crystal & symmetry & case & method & remark & net magnetization [Bohr magnetons per atom] \\
\hline
Ba₅Co₄MnO₁₄ & P2₁, no. 4 & - & r2SCAN+U & the magnetic order is undecided & 0.29 \\
C₇H₈BrCuNO & P1̄, no. 2 & - & r2SCAN+rVV10 & - & 0.00 \\
Mn₆GaSn₂Si₃ & Cmmm, no. 65 & under 16 GPa pressure & HSE06 hybrid DFT & doubtful: the cell isn't fully relaxed & 1.35 \\
NbFe6P4 & P-6m2 & - & r2SCAN meta-GGA & - & 0.00 \\
AgUBr₆ & C2, no. 5 & - & r2SCAN+rVV10 & - & 0.00 \\
BiGaO₃ & P4mm, no. 99 & - & r2SCAN+D4 & - & 0.00 \\
RbKPdP₂ & Cmcm, no. 63 & - & r2SCAN+rVV10 & - & 0.00 \\
TiCoIrAl & Pmmm, no. 47 & - & DFT (PBEsol) & - & 0.22 \\
Ni7CuN2 & P4/mmm & on the lattice of Mn7CuN2 & r2SCAN meta-GGA & - & 0.40 \\
MoMn₂GaN & P4/mmm, no. 123 & - & r2SCAN meta-GGA & - & 0.00 \\
Fe₂In₂O₇ & Fd3̄m, no. 227 & - & r2SCAN+U & - & 0.73 \\
TcCuAl2 & P4/mmm & - & r2SCAN meta-GGA & - & 0.00 \\